| compound | space group | functional | energy spacing of the two uppermost valence bands [eV] |
|---|---|---|---|
| RbSbB₂O₆ | Cc | DFT-r2SCAN | 0.22 |
| strontium hexaaluminate | P6₃mc | DFT-r2SCAN | 0.00 |
| C₁₂H₁₆F₆O₆ | P2₁2₁2 | r2SCAN+rVV10 | 0.00 |
| CuSmPbSe₃ | Cmcm | r2SCAN+rVV10 | 0.00 |